- Pd₂AgLiF₈ (Cmmm): HSE06 calculated least direct gap 1.27 eV
- VPuRbF₆ (Imma): r²SCAN+U calculated least direct gap 1.15 eV, calculated band gap with spin-orbit coupling 1.39 eV